First-principles data

Task: estimate the HSE result for CaMn2O4 [I41/a].
Answer: theoretical band gap Eg 3.47 eV

Task: estimate the HSE result for Cd2Ni3Si [No. 166] (same cell size and shape as Mg2Ni3Si).
Answer: theoretical band gap Eg 0.00 eV

Q: What does LAK give for Ag10AlCd [No. 12]?
A: The theoretical band gap Eg is 0.00 eV.

Task: estimate the HSE result for CuF6Pd2 [No. 15].
Answer: theoretical band gap Eg 2.81 eV